Calculated properties

monoclinic AlGaSb$_{2}$ (#11) by DFT-PBEsol -> formation energy per atom -0.01 eV/atom
γ-N$_{4}$Si$_{3}$ (#227), nitrogen interstitial, in the growth that favours it most by r2SCAN with HSE06 band edges (remark: further charges may be stable) -> defect formation energy at the valence band maximum (q = +3) 2.83 eV, defect formation energy at the valence band maximum (q = +2) 4.61 eV, defect formation energy at the valence band maximum (q = +1) 5.75 eV, defect formation energy at the valence band maximum (q = 0) 7.67 eV, defect formation energy at the valence band maximum (q = -1) 10.28 eV
tetragonal Cu$_{3}$SbSe$_{4}$ (#121) by DFT (r2SCAN) -> α$_{V}$/3 at 1000 K 12.3 ×10⁻⁶ K⁻¹, α$_{V}$/3 at 1300 K 12.6 ×10⁻⁶ K⁻¹
Er$_{2}$MgSe$_{4}$ spinel, interstitial hydrogen, in the growth that favours it most by r2SCAN+rVV10 with HSE06 band edges -> midgap formation energy 1.56 eV
Ta3W4Mo2 (P-3m1) by DFT (r2SCAN) -> elastic stiffness constant C$_{11}$ 403 GPa, elastic stiffness constant C$_{12}$ 198 GPa, elastic stiffness constant C$_{13}$ 206 GPa, elastic stiffness constant C$_{33}$ 404 GPa, elastic stiffness constant C$_{44}$ 120 GPa, elastic stiffness constant C$_{14}$ 21.6 GPa
InNTi$_{2}$ MAX phase by DFT (r2SCAN) -> one-dimensional rms displacement of Ti atoms at 0 K 0.039 angstrom, one-dimensional rms displacement of In atoms at 0 K 0.036 angstrom, one-dimensional rms displacement of N atoms at 0 K 0.051 angstrom
HfSiO$_{4}$/crystalline Nb$_{3}$Ir interface, interfacial oxygen 7 nm⁻² by DFT (r2SCAN) (remark: a learned potential made the glass; this method failed its lab check) -> effective work function (EWF) 4.494 eV
orthorhombic Bi$_{2}$S$_{2}$Te (#62) by r2SCAN+rVV10 -> formation energy per atom -0.35 eV/atom